## Ti10CdIn in C2/m, monoclinic
HSE06 results
unit cell volume: 424.9 Å³
number of formula units Z: 2

## In4BSb5 in Imm2, orthorhombic
HSE12s results
cell volume (20 atoms): 618.5 Å³

## ScNiAs in F-43m, cubic
r²SCAN results
volume of the conventional unit cell: 195.0 Å³
number of formula units Z: 4
volume per atom: 16.25 Å³

## Ca3AsCl3 in Pm-3m, cubic
r²SCAN results
conventional cell volume (7 atoms): 190.1 Å³

## WTiO4 in Pmma, orthorhombic
WC results
unit cell volume (Z = 2): 136.0 Å³

## bcc Ta
EAM (force field) results
cell volume: 36.07 Å³
number of atoms in the cell: 2

## CdMn7In16O32 in P-43m
r2SCAN+U results
volume of the conventional unit cell (Z = 1): 745.9 Å³

## Cs2HfBi2 in Ibam
r2SCAN+rVV10 results
unit cell volume: 954.6 Å³
number of atoms in the cell: 20

## BiMnO3 in R3, rhombohedral
PBE results
remark: not the ground state
unit cell volume (hexagonal axes): 383.6 Å³
number of formula units Z: 6

## ScAgSnS4 in Imma, orthorhombic
PET-OMat-S (machine-learned potential) results
volume of the unit cell (Z = 4): 636.1 Å³

## Cu3MgV4O14 in P1
r2SCAN+U results
unit cell volume (22 atoms): 293.0 Å³
volume per atom: 13.32 Å³

## MgZn3O4 in Pm, monoclinic
PBEsol results
cell volume: 94.86 Å³
number of formula units Z: 1